With r2SCAN+rVV10, we obtain for Hf5Bi4 (I4/m) a ρ of 12.4 g/cm^3.
Calculations on In5NPSb3 (Cm) with DFT-r2SCAN yield a ρ of 5.772 g/cm^3, an average nearest-neighbor distance of 2.519 angstrom, an a-axis lattice constant of 22.78 angstrom, a cell length b of 4.297 angstrom, a lattice parameter c of 5.995 angstrom and a conventional unit cell angle β of 105.1 degrees.
Calculations on Bi3SbO7 (C222_1) with DFT-r2SCAN yield a ρ of 8.78 g/cm^3.
Calculations on VLi7As4 (C2/c) with DFT-r2SCAN yield a ρ of 3.10 g/cm^3, a decomposition energy (negative if stable) of -21 meV/atom and an E_coh per atom of 3.04 eV per atom.
In the lab, MnAl (τ (L1_0), P4/mmm) shows a density of 5.2 g/cm³. Calculations on τ-manganese aluminum (P4/mmm) with DFT-r2SCAN yield a ρ of 4.90 g/cm^3, a decomposition energy (negative if stable) of -66 meV/atom, an E_coh per atom of 3.74 eV per atom and a density of states at the Fermi energy of 0.36 per eV per atom.
With DFT-r2SCAN, we obtain for ZrMgSc (I4/mmm) a ρ of 3.53 g/cm^3, a decomposition energy (negative if stable) of 265 meV/atom, an E_coh per atom of 3.59 eV per atom and a density of states at the Fermi energy of 0.75 per eV per atom.
Calculations on PbAl5Ni6 (Cmmm) with DFT-r2SCAN yield a ρ of 7.592 g/cm^3, an average nearest-neighbor distance of 2.460 angstrom, an a-axis lattice constant of 4.079 angstrom, a cell length b of 12.35 angstrom, a lattice parameter c of 6.029 angstrom and an average nearest-neighbor distance at the 8-coordinate Pb site of 2.652 angstrom.
With r2SCAN+rVV10, we obtain for W19AgTe6Se32 (R3) a ρ of 8.77 g/cm^3, an E_coh per atom of 5.02 eV per atom and a density of states at the Fermi energy of 0.165 per eV per atom.
As measured, Ti2S3 (hexagonal) has a density of 3.71 g/cm³ (theoretical density). Calculations on Ti2S3 (Immm) with DFT-PBEsol yield a ρ of 3.837 g/cm^3, an average nearest-neighbor distance of 2.402 angstrom and an average distance from S to its 4 nearest neighbors of 2.418 angstrom.
Calculations on amorphous Ni54Co27Zr19 with DFT-r2SCAN (remark: a learned potential made the glass) yield a mass density of 8.47 g/cm^3.
With a learned potential, we obtain for amorphous Si0.8Ta0.2O1.8N0.2 a mass density of 3.312 g/cm^3, an atomic number density of 66.305 atoms/nm³ and a ⟨CN_cation⟩ of 4.190.
Calculations on amorphous Ge36Se25As20Te19 with r2SCAN+rVV10 (remark: a learned potential made the glass) yield a mass density of 4.89 g/cm^3.
Calculations on LiBTeO5 (P-1) with DFT-r2SCAN yield a ρ of 4.81 g/cm^3, a decomposition energy (negative if stable) of 0 meV/atom and an E_coh per atom of 4.80 eV per atom.
Calculations on Mg3B6C8 (P6_3) with DFT-r2SCAN yield a ρ of 2.36 g/cm^3, a decomposition energy (negative if stable) of 44 meV/atom and an E_coh per atom of 6.23 eV per atom.
Calculations on amorphous La2O3-Sc2O3-Al2O3 (molar ratio 39:31:30) with r2SCAN+rVV10 (remark: a learned potential made the glass) yield a mass density of 4.690 g/cm^3, a Young's modulus E of 100.082 GPa, a ⟨CN_cation⟩ of 5.662, a mean bond length of 2.211 angstrom and an energy of formation from the elements of -3.595 eV per atom.
With r2SCAN+U, we obtain for Ca2FeMoO6 (P21/c) a ρ of 4.66 g/cm^3.
Calculations on CrTi15C13 (R3m) with DFT-PBEsol yield a ρ of 4.91 g/cm^3, a decomposition energy (negative if stable) of 52 meV/atom and a density of states at the Fermi energy of 0.35 per eV per atom.
With DFT-r2SCAN, we obtain for AlTiGe (P-62m) a ρ of 5.182 g/cm^3, an average nearest-neighbor distance of 2.545 angstrom, an a-axis lattice constant of 6.717 angstrom, a lattice parameter c of 3.629 angstrom and an average nearest-neighbor distance at the 11-coordinate Ti site of 2.845 angstrom.
Calculations on Ni9TaSb2 (Pmmn) with DFT-r2SCAN yield a ρ of 10.68 g/cm^3, a decomposition energy (negative if stable) of 47 meV/atom, an E_coh per atom of 4.73 eV per atom and a density of states at the Fermi energy of 0.68 per eV per atom.
With DFT-r2SCAN, we obtain for NiCoZr2 (Amm2) a ρ of 7.60 g/cm^3, a decomposition energy (negative if stable) of 47 meV/atom, an E_coh per atom of 5.53 eV per atom and a density of states at the Fermi energy of 0.80 per eV per atom.
With r2SCAN+rVV10, we obtain for amorphous SiO2-B2O3 (molar ratio 93:7) (remark: a learned potential made the glass) a mass density of 2.155 g/cm^3, a Young's modulus E of 61.120 GPa, a ⟨CN_cation⟩ of 3.862, a mean bond length of 1.595 angstrom and an energy of formation from the elements of -2.921 eV per atom.
With HSE06+D3, we obtain for GaAs5Se6Te3 (P3m1) a ρ of 5.962 g/cm^3, an average nearest-neighbor distance of 2.664 angstrom, an a-axis lattice constant of 3.835 angstrom, a lattice parameter c of 28.45 angstrom and an average nearest-neighbor distance at the 3-coordinate Ga site of 2.515 angstrom.
With r2SCAN+D3(BJ), we obtain for Nb2S (P4/nmm) a ρ of 7.139 g/cm^3, an average nearest-neighbor distance of 2.564 angstrom, an a-axis lattice constant of 3.330 angstrom, a lattice parameter c of 9.139 angstrom and an average distance from Nb to its 4 nearest neighbors of 2.647 angstrom.
Calculations on Co3BeSi4 (R3m) with DFT-r2SCAN yield a ρ of 5.37 g/cm^3, an E_coh per atom of 4.95 eV per atom and a density of states at the Fermi energy of 0.456 per eV per atom.
With r2SCAN+rVV10, we obtain for amorphous Al2O3–Ta2O5 (73 mol% Al2O3, 27 mol% Ta2O5) (remark: a learned potential made the glass) a mass density of 4.98 g/cm^3.
With DFT-r2SCAN, we obtain for MnAg2SiSe4 (Pmn2_1) a ρ of 5.15 g/cm^3, a decomposition energy (negative if stable) of 13 meV/atom and an E_coh per atom of 3.45 eV per atom.
With r2SCAN+rVV10, we obtain for amorphous Hf64Al36 oxide (remark: a learned potential made the glass) a mass density of 7.64 g/cm^3.
With DFT-PBEsol, we obtain for CrCdKBr6 (P312) a ρ of 3.928 g/cm^3, an average nearest-neighbor distance of 2.609 angstrom, an a-axis lattice constant of 6.828 angstrom, a lattice parameter c of 7.151 angstrom and an average nearest-neighbor distance at the 6-coordinate K site of 3.279 angstrom.
In experiments on CdSe (F-43m), the density is 5.66 g/cm³ (zinc blende). In experiments on CdSe (P63mc), the cohesive energy is 484 kJ/mol, or 2.51 eV per atom (heats of formation). With r2SCAN+rVV10, we obtain for zinc-blende CdSe (F-43m) a ρ of 5.60 g/cm^3, a decomposition energy (negative if stable) of -376 meV/atom and an E_coh per atom of 2.74 eV per atom.
Calculations on BiSbTe2Se (R3m) with r2SCAN+rVV10 yield a ρ of 6.94 g/cm^3, a decomposition energy (negative if stable) of 27 meV/atom and an E_coh per atom of 2.85 eV per atom.
With DFT-r2SCAN, we obtain for La3CS2 (Fddd) a ρ of 5.62 g/cm^3, a decomposition energy (negative if stable) of 8 meV/atom, an E_coh per atom of 5.95 eV per atom and a density of states at the Fermi energy of 0.29 per eV per atom.
With r2SCAN+rVV10, we obtain for amorphous Se66In20Si14 (remark: a learned potential made the glass) a mass density of 4.433 g/cm^3, a Young's modulus E of 19.2 GPa, an average coordination number Z of 3.08, a mean bond length of 2.525 angstrom and an energy of formation from the elements of -0.440 eV per atom.